First-principles data

| compound | space group | case | method | remark | result | experimental value |
|---|---|---|---|---|---|---|
| monoclinic ordered Ba0.5Sr0.25Ca0.25Se(111) surface | P2/m, no. 10 | outermost layer Ba2SrCaSe4, subsurface Ba2SrCaSe4, from the bulk band edges | hybrid DFT (HSE06) | - | valence band maximum below the vacuum level 4.9 eV | - |
| monoclinic C6H4N4O3Zn | P2_1/c, no. 14 | nitrogen-site vacancy (V_N), 4e site (0.36, 0.02, 0.89), in equilibrium with the decomposition products of the host | r2SCAN+rVV10 with HSE06 band edges | further charges may be stable | formation energy (EF = Eg/2) -0.80 eV | - |
| hexagonal YMg2Al6 | P6/mmm, no. 191 | - | DFT (r2SCAN) | - | ρ × λ (worst axis) 14.0 ×10⁻¹⁶ Ω m² | - |
| rhombohedral Ca2AgRh3O8 | R3m, no. 160 | - | r2SCAN shifted to the HSE06 gap | - | zero-frequency electronic refractive index 3.38; high-frequency dielectric constant 11.4; n at 589 nm 2.25; long-wavelength birefringence 1.257; birefringence (λ = 589 nm) 0.929; energy at which direct absorption first reaches 1 per micrometre 0.85 eV | - |
| tetragonal Ga4GeSb2Te | I-42m, no. 121 | gallium-site zinc (Zn_Ga) | the study of a defect (r2SCAN, against HSE06's band edges) | - | E_f(defect) at EF = (EV + EC)/2 for the most favorable chemical potentials 0.41 eV | - |
| monoclinic Ag2Au2SiSe4 | C2, no. 5 | temperature: 900, bands: hse06, carriers: holes, doping: 19 | r2SCAN's bands fitted to HSE06's (with spin-orbit coupling) | - | energy gap Eg of the band structure used, at the HSE06+SOC level 0.85 eV | - |
| orthorhombic Cu3TaTe2Se2 | Cmm2, no. 35 | T = 300 K | r2SCAN+rVV10 | - | median mean free path of heat carriers 87 nm; median speed of heat-carrying phonons 1.8 km s⁻¹; κ-weighted median phonon relaxation time 49 ps | - |
| rhombohedral C15H24CrN3 | R3, no. 146 | - | r2SCAN+rVV10 | - | opposite-spin valence band edge below the VBM 0.90 eV; spin splitting between the conduction band edges 0.86 eV | - |
| tetragonal ordered Zn2AsI0.5Br0.5 | I-4, no. 82 | (100) biaxial strain, ε = +0.8% | DFT (r2SCAN) | - | strain-induced change in total energy 0.525 meV/atom; mean in-plane stress (negative in compression) 0.398 GPa | - |
| monoclinic Cs6Au5H | C2/m, no. 12 | - | DFT (r2SCAN) | - | formation energy per atom -0.3 eV atom⁻¹ | - |
| monoclinic KYb(C2O4)2·4H2O | C2/c, no. 15 | - | r2SCAN+rVV10 | - | computed bandgap 1.0 eV | - |
| Ba2YTaO6 | I4/m | - | DFT (r2SCAN) | - | density ρ 7.05 g/cc; energy above the lowest-energy combination of other phases -85 meV/atom; cohesive energy per atom 6.80 eV atom⁻¹ | - |
| tetragonal Cr4Rh4Ni5(110) surface | I4/m, no. 87 | film 13.0 angstroms in thickness | DFT-PBEsol | doubtful | N(E) within ~0.2 eV of EF 1.394 states/eV per atom; spin polarization near the Fermi level 15.76 %; largest single-site spin moment (m_max) 2.566 μB | - |
| monoclinic Ti4Cr2C3P3 | C2/c, no. 15 | - | DFT (r2SCAN) | - | plasma energy ħω_p 1.23 eV; square root of the mean-square Fermi velocity 1.19 ×10⁵ m/s; product of resistivity and mean free path 46.6 ×10⁻¹⁶ Ω m²; smallest principal plasma frequency 1.19 eV; largest principal plasma frequency 1.27 eV; best-axis ρλ 43.8 ×10⁻¹⁶ Ω m² | - |
| Li3BO3 | P21/c | O vacancy, site 4e at 0.47 0.14 0.4 | r2SCAN with HSE06 band edges | - | trap level Et − Ev (−1/−2) 6.92 eV; trap depth Ec − Et (−1/−2) 0.35 eV | - |
| monoclinic CoCl2·2H2O | C2/m, no. 12 | - | r2SCAN+U+rVV10 and HSE06 | has imaginary modes | high-frequency dielectric constant 2.84; ionic contribution to the dielectric constant 4.78; refractive index 1.68; optical birefringence 0.094; reflectivity below the band gap 0.065; optical polarizability 9.65 Å³ per formula unit | refractive index = 1.62 |
| orthorhombic SrMg7Al5 | Imm2, no. 44 | - | DFT (r2SCAN) | - | elastic modulus c11 95.8 GPa; elastic modulus c12 31.8 GPa; elastic modulus c13 27.5 GPa; elastic modulus c22 99.1 GPa; elastic modulus c23 19.1 GPa; elastic modulus c33 101 GPa | - |
| PbS(100) [Fm-3m]/BaTiO3(11-20) [R3m] | - | - | r2SCAN+rVV10 | - | ideal work of separation 0.57 J m-2; smallest cross-interface atomic separation 2.39 Å; interfacial dipole energy 0.21 eV | - |
| V2Te2O9 | P21/c | interstitial V | r2SCAN with HSE06 band edges | further charges may be stable | E_ZPL (electron capture, initial charge +5) 1.74 eV; reorganisation energy λ for electron capture by a centre of charge +5 0.56 eV; average vibrational quantum for electron capture by a centre of charge +5 53 meV; lower limit on the Huang–Rhys factor for electron capture by a center of charge +5 10.5; classical CC-diagram barrier to nonradiative electron trapping by a defect of charge +5 0.63 eV; luminescence peak if a centre of charge +5 captures an electron radiatively 1.18 eV | - |
| monoclinic SrZnSn2 | P2_1/m, no. 11 | zinc-site gallium (Ga_Zn), 25% Ga doping | vdW-DF2 | - | N(E) within ~0.4 eV of EF 0.259 states/eV per atom | - |
| triclinic K4Ni(N3)6·2H2O | P-1, no. 2 | - | DFT (r2SCAN) | - | occupation n_2p per N atom 3.2; N 2p-band center vs. VBM (occupied states) -4.74 eV; occupation n_1s per H atom 0.4; H 1s-band center vs. VBM (occupied states) -8.53 eV | - |
| orthorhombic Y3RuZn2 | Cmmm, no. 65 | - | DFT (r2SCAN) | - | average QTAIM atomic volume of Y 16.4 Å^3; average QTAIM atomic volume of Ru 29.2 Å^3; average QTAIM atomic volume of Zn 25.6 Å^3 | - |
| monoclinic TiV2O6 | Cm, no. 8 | - | r2SCAN+U | - | atomic volume 11 Å³ per atom | - |
| monoclinic Sn3Se2S2 | C2/m, no. 12 | electrons in the conduction band | r2SCAN + SOC | The undoped crystal's own electrons and holes change the coefficient by 10 μV/K or more up to 10¹⁸ per cm³ at 600 K and up to 10¹⁹ at 900 K, and the second set's often at heavier doping and lower temperature too. Those values hang on the gap, and on giving electrons and holes the same relaxation time. r2SCAN usually makes a gap too narrow. HSE06 gives these bands a gap of 0.94 eV | highest power factor normalised by the relaxation time at 300 K with a Seebeck coefficient of magnitude no less than 100 microvolts per K 4.2 ×10¹⁰ W/(m K² s); highest power factor normalised by the relaxation time at 600 K with a Seebeck coefficient of magnitude no less than 100 microvolts per K 11 ×10¹⁰ W/(m K² s); highest power factor normalised by the relaxation time at 900 K with a Seebeck coefficient of magnitude no less than 100 microvolts per K 35 ×10¹⁰ W/(m K² s) | - |
| tetragonal Sr2YCu3O6 | P4/mmm, no. 123 | - | DFT (r2SCAN) | - | TN 226 K; magnetic transition temperature (MFA) 385 K; Curie–Weiss temperature -333 K; spin-wave bandwidth 455 meV; largest spin-wave velocity 140 km s⁻¹; minimum spin-wave velocity 10 km s⁻¹ | - |
| hexagonal Cs3AuF8 | P6_3mc, no. 186 | - | DFT (r2SCAN) | - | energy above the convex hull 26 meV/atom; cohesive energy per atom 3.11 eV atom⁻¹; density ρ 4.87 g/cc; formation enthalpy with spin-orbit coupling -2.096 eV atom⁻¹ | - |
| Ni4Si3B | Pm | - | DFT (r2SCAN) | - | magnetization M 0.0 Bohr magnetons per atom | - |
| amorphous Se0.91As0.09 | - | - | r2SCAN+rVV10 | a learned potential made the glass; its conductivities tend to be high | 300 K min. thermal conductivity (Cahill-Pohl) 0.23 W/mK; Cahill–Pohl κ_min in the high-temperature limit 0.23 W/mK; longitudinal sound velocity 2.00 km s⁻¹; S-wave velocity 1.05 km s⁻¹ | - |
| triclinic AgScW2O8 | P1, no. 1 | - | DFT (r2SCAN) | - | energy above the convex hull 50 meV/atom; cohesive energy per atom 6.16 eV atom⁻¹; density ρ 7.05 g/cc; formation enthalpy with spin-orbit coupling -2.350 eV atom⁻¹ | - |
| tetragonal Ta5AlSi2 | I4/mcm, no. 140 | neutral tantalum-on-aluminum antisite (Ta_Al), 32-atom supercell | DFT (r2SCAN) | - | average outward displacement of the defect's nearest neighbors 0.021 Å; maximum host-atom displacement Δr_max 0.039 Å | - |
| tetragonal Cu2Te2O5Br2 | P-4, no. 81 | - | DFT (r2SCAN) | - | electron band mass 14.00 m_0 | - |
| Heusler ScCu2In | Fm-3m | +1% biaxial strain in the (001) plane | WC | - | N(E) within ~0.2 eV of EF 0.380 states/eV per atom; Fermi-surface average of vF 5.884 10⁵ m/s | - |